Simulation summary

| formula | symmetry | theory | result |
|---|---|---|---|
| B2 MgAg | Pm-3m | PBE+D3 | unit-cell volume 37.45 Å³; number of formula units Z 1; volume per atom 18.73 Å³ |
| Li2BeGeSe4 | I-4 | AM05 | cell volume V 347.5 Å³; number of atoms in the cell 16; volume per atom 21.72 Å³ |
| marcasite-type iron diphosphide | Pnnm | PET-OMAD-S (machine-learned potential) | unit cell volume 73.82 Å³; number of formula units Z 2 |
| niobium monoboride | P21/m | SevenNet-l3i5 (machine-learned potential) | volume of the conventional unit cell (4 atoms) 46.31 Å³; volume per atom 11.58 Å³ |
| pentafluorophenylsilver | Cmcm | r2SCAN+D3(BJ) | volume of the conventional unit cell 601.6 Å³; number of atoms in the cell 48 |
| Y2Zr2S7 | Imm2 | r2SCAN meta-GGA | cell volume V (22 atoms) 436.9 Å³; volume per atom 19.86 Å³ |
| VMoReB6 | P3m1 | r2SCAN meta-GGA | unit-cell volume 79.29 Å³; number of atoms in the cell 9 |
| IrGaAl2 | Cmcm | DFT (PBEsol) | volume of the conventional unit cell (Z = 4) 242.5 Å³ |